Computed values

## Cu3Sn [#194], dilute Si impurity
r²SCAN results
remark: it replaces Sn
enthalpy of solution at saturation: 0.38 eV
ΔV: -8.5 Å³ per solute atom

## MgHf3Rh4 [#166]
r²SCAN results
ρλ along the worst axis: 10.0 ×10⁻¹⁶ Ω m²

## CuInPuS3 [#63]
r²SCAN results
net magnetic moment μ: 0.0 Bohr magnetons per atom

## KSbCl4 [#15]
r2SCAN+rVV10 results
conduction-band effective mass: 1.80 m₀